DFT results

Formula, Space group, Theory, Result
GeNb2Te4, "P21/c, monoclinic", r²SCAN+rVV10, density 6.90 g/cm³; energy above competing phases -27 meV/atom; cohesive energy 4.50 eV/atom
ScAlHf2N2, "P63/mmc, hexagonal", r2SCAN meta-GGA, density 8.88 g/cm³; energy above competing phases 68 meV/atom; cohesive energy 6.49 eV/atom; states at Fermi level 0.41 per eV per atom
TaPd3, P63/mmc, DFT-LDA, density 14.21 g/cm³; energy above competing phases 33 meV/atom; states at Fermi level 0.50 per eV per atom
Ca2AgAu5Ga4, "Immm, orthorhombic", r2SCAN meta-GGA, density 10.34 g/cm³; mean distance to the nearest neighbour 2.761 Å; lattice constant a 5.331 Å; lattice constant b 8.918 Å; lattice constant c 9.810 Å; mean distance from Ag to its 8 nearest neighbours 2.809 Å